DFT results

SnInAu$_{2}$Ba [P4/nmm, tetragonal]; DFT-PBEsol; volume of the unit cell (10 atoms): 257.6 Å³
rhombohedral AlNdO$_{3}$; DFT-HSE06; volume of the unit cell (hexagonal axes): 316.5 Å³; number of atoms in the cell: 30
MnHf$_{2}$Se$_{4}$ [C2/m, monoclinic]; DFT-r2SCAN; volume of the unit cell (Z = 2): 304.9 Å³; volume per atom: 21.78 Å³
HgCdS$_{2}$ [R-3m, rhombohedral]; PET-OMAD-S (machine-learned potential); volume of the unit cell (hexagonal axes): 240.0 Å³; number of formula units Z: 3
Au$_{3}$CoTi$_{4}$ [P4/mmm, tetragonal]; DFT-r2SCAN; volume of the unit cell: 128.7 Å³; number of atoms in the cell: 8
Ge4RuP4 [P1]; DFT-HSE06; volume of the unit cell (Z = 1): 162.0 Å³
Fe$_{2}$In$_{2}$CSe [P4mm, tetragonal]; DFT-PBEsol; volume of the unit cell (Z = 1): 103.9 Å³
Ta3Fe [Pm-3n]; DFT-PBEsol; volume of the unit cell (8 atoms): 126.7 Å³; volume per atom: 15.84 Å³